DFT results

r2SCAN+rVV10 gives a-Al–Ti–O (26 at.% Al, 11.7 at.% Ti and 62.3 at.% O) (remark: a learned potential made the glass; this method failed its lab check; its conductivities tend to be low) an Allen–Feldman thermal conductivity κ_AF at 300 K of 1.42 W/m-K and a thermal diffusivity coefficient at 300 K of 0.554 mm²/s. r2SCAN+rVV10 predicts that a-Nb–Ta–O (14.3 at.% Nb, 14.3 at.% Ta and 71.4 at.% O) (remark: a learned potential made the glass; this method failed its lab check; its conductivities tend to be low) has an Allen–Feldman thermal conductivity κ_AF at 300 K of 0.703 W/m-K and a thermal diffusivity coefficient at 300 K of 0.331 mm²/s. r2SCAN+rVV10 predicts that amorphous Zn79In13Mg8 oxide (remark: a learned potential made the glass; this method failed its lab check; its conductivities tend to be low) has an Allen–Feldman thermal conductivity κ_AF at 300 K of 0.792 W/m-K and a thermal diffusivity coefficient at 300 K of 0.293 mm²/s. r2SCAN+rVV10 predicts that a-Zr–Hf–Al–O–N (14.1 at.% Zr, 13.8 at.% Hf, 7.4 at.% Al, 60.1 at.% O and 4.5 at.% N) (remark: a learned potential made the glass; this method failed its lab check; its conductivities tend to be low) has an Allen–Feldman thermal conductivity κ_AF at 300 K of 0.935 W/m-K and a thermal diffusivity coefficient at 300 K of 0.371 mm²/s. r2SCAN+rVV10 gives amorphous Ga40Sn40In20 oxide (remark: a learned potential made the glass; this method failed its lab check; its conductivities tend to be low) an Allen–Feldman thermal conductivity κ_AF at 300 K of 0.840 W/m-K and a thermal diffusivity coefficient at 300 K of 0.332 mm²/s. r2SCAN+rVV10 predicts that amorphous Hf73Ba27 oxynitride with 49% N (remark: a learned potential made the glass; this method failed its lab check; its conductivities tend to be low) has an Allen–Feldman thermal conductivity κ_AF at 300 K of 0.597 W/m-K and a thermal diffusivity coefficient at 300 K of 0.291 mm²/s. r2SCAN+rVV10 predicts that a-SiAsTeSe (atomic ratio Si:As:Te:Se = 8:48:18:26) (remark: a learned potential made the glass; this method failed its lab check; its conductivities tend to be low) has an Allen–Feldman thermal conductivity κ_AF at 300 K of 0.131 W/m-K and a thermal diffusivity coefficient at 300 K of 0.0995 mm²/s. r2SCAN+rVV10 gives amorphous Ti83Al17 oxide (remark: a learned potential made the glass; this method failed its lab check; its conductivities tend to be low) an Allen–Feldman thermal conductivity κ_AF at 300 K of 1.26 W/m-K and a thermal diffusivity coefficient at 300 K of 0.477 mm²/s. r2SCAN+rVV10 predicts that a-Hf–La–Sc–O (15.2 at.% Hf, 13.7 at.% La, 8.1 at.% Sc and 63 at.% O) (remark: a learned potential made the glass; this method failed its lab check; its conductivities tend to be low) has an Allen–Feldman thermal conductivity κ_AF at 300 K of 0.771 W/m-K and a thermal diffusivity coefficient at 300 K of 0.329 mm²/s. r2SCAN+rVV10 gives a-InSe (atomic ratio In:Se = 12:88) (remark: a learned potential made the glass; this method failed its lab check; its conductivities tend to be low) an Allen–Feldman thermal conductivity κ_AF at 300 K of 0.135 W/m-K and a thermal diffusivity coefficient at 300 K of 0.103 mm²/s. r2SCAN+rVV10 predicts that a-Zn–Al–O (38.1 at.% Zn, 9.5 at.% Al and 52.4 at.% O) (remark: a learned potential made the glass; this method failed its lab check; its conductivities tend to be low) has an Allen–Feldman thermal conductivity κ_AF at 300 K of 0.741 W/m-K and a thermal diffusivity coefficient at 300 K of 0.279 mm²/s. r2SCAN+rVV10 predicts that amorphous In11Sn7Se52Te30 (remark: a learned potential made the glass; this method failed its lab check; its conductivities tend to be low) has an Allen–Feldman thermal conductivity κ_AF at 300 K of 0.151 W/m-K and a thermal diffusivity coefficient at 300 K of 0.118 mm²/s.